Q: What does r2SCAN+rVV10 give for Ti₃SbTe₃ (P6₃/m)?
A: The plasma frequency is 1.11 eV, the rms electron group velocity at E_F is 1.74 ×10⁵ m/s, the product of resistivity and mean free path is 80.9 ×10⁻¹⁶ Ω m², the plasma frequency along the direction where it is lowest is 0.88 eV, the ω_p,max is 1.45 eV and the ρ × λ (best axis) is 52.8 ×10⁻¹⁶ Ω m².

Q: What does r2SCAN+U give for GaCrTaO₆ (P4₂nm) (remark: has imaginary modes; without LO-TO splitting)?
A: The highest optical phonon frequency at Γ is 846 cm^-1.